crystal	space group	theory	result
Ce(OH)2F	P21/m	r²SCAN+U	principal component of the electric field gradient at the fluorine site -2.04 ×10²¹ V/m²; EFG asymmetry parameter η at the F site 0.45
orthorhombic CaPbRb2Sb2	Ibam	r²SCAN+rVV10	principal component of the electric field gradient at the rubidium site -0.95 ×10²¹ V/m²; EFG asymmetry parameter η at the Rb site 0.86; abs(CQ) for Rb 3.06 MHz; highest-frequency Rb NQR line 1.71 MHz; principal component of the electric field gradient at the calcium site -1.13 ×10²¹ V/m²; EFG asymmetry parameter η at the Ca site 0.53
cubic Bi12Ir4Sn	Im-3	r²SCAN+rVV10	principal component of the electric field gradient at the tin site 0.00 ×10²¹ V/m²; principal component of the electric field gradient at the bismuth site -38.7 ×10²¹ V/m²; EFG asymmetry parameter η at the Bi site 0.82; abs(CQ) for Bi 395 MHz; highest-frequency Bi NQR line 62.1 MHz
monoclinic Au2Ca2Mg	C2/m	DFT (r2SCAN)	principal component of the electric field gradient at the magnesium site 0.43 ×10²¹ V/m²; EFG asymmetry parameter η at the Mg site 0.32; abs(CQ) for Mg 2.06 MHz; highest-frequency Mg NQR line 0.606 MHz